Crystal & Symmetry & Method & Remark & Result \\
\hline
tetragonal Sc$_{3}$ZrCu$_{2}$ & P4/mmm & r²SCAN & without LO-TO splitting & ω$_{max}$(Γ) 216 1/cm \\
triclinic Na$_{4}$PdP$_{2}$S$_{8}$ & P$\bar{1}$ & r²SCAN & - & formation energy from the elements -0.88 eV per atom \\